Calculated properties

Bi2 Mg1 O6 Rh1 (P21/c, monoclinic) by r²SCAN => magnetization M 0.10 Bohr magnetons per atom
Pd1 S3 Sn1 (C2/m, monoclinic) by HSE06 + SOC => σ/τ in the direction of maximum conductivity at zero doping and T = 900 K 4.1e-05 ×10¹⁸ per Ω m s, second-largest principal value of intrinsic σ/τ at 900 K 3.4e-05 ×10¹⁸ per Ω m s, σ3/τ (undoped, 900 K) 1.5e-05 ×10¹⁸ per Ω m s